Computed values

formula  space group  theory  entropy at 298.15 K [J/(mol K)]
ScInO₃  P6₃/mmc, No. 194  PBEsol  98.90